At the DFT (r2SCAN) level, PtPd2Mg [P4/mmm] shows a unit cell volume of 60.80 Å³ and a number of formula units Z of 1.
At the DFT (r2SCAN) level, B₂Ca₅MgN₆ [No. 65] shows a cell volume of 391.7 Å³, a number of atoms in the cell of 28 and a volume per atom of 13.99 Å³.
At the DFT (r2SCAN) level, tricalcium aluminate [No. 139] shows a volume of the conventional unit cell of 252.3 Å³, a number of formula units Z of 2 and a volume per atom of 11.47 Å³.
According to r²SCAN+rVV10, C22F14 [C2/m] has a unit cell volume of 848.9 Å³, a number of formula units Z of 2 and a volume per atom of 11.79 Å³.
According to DFT (r2SCAN), TiNbAlC [P-6m2] has a conventional cell volume of 113.2 Å³ and a number of formula units Z of 2.
According to DFT (r2SCAN), BaCaBe4N4 [P4/nbm] has a cell volume of 237.8 Å³ and a number of formula units Z of 2.
At the r²SCAN+D3(BJ) level, Cl₆GaTl [No. 5] shows a volume of the unit cell (Z = 2) of 407.4 Å³.
At the DFT (r2SCAN) level, HfN₂V [No. 174] shows a unit cell volume (Z = 3) of 131.0 Å³.
At the DFT (r2SCAN) level, Sc4RhPd2Ag [R-3m] shows a unit cell volume (hexagonal axes, 24 atoms) of 433.2 Å³.
At the DFT (r2SCAN) level, Re₇Si₆U₄ [No. 229] shows a volume of the conventional unit cell of 556.2 Å³ and a number of atoms in the cell of 34.
According to DFT (LDA), TlPbGeO3F [P-6m2] has a volume of the conventional unit cell (7 atoms) of 129.2 Å³.
According to r²SCAN+rVV10, Ag₁₇Te₂ [No. 2] has a conventional cell volume (Z = 1) of 370.3 Å³.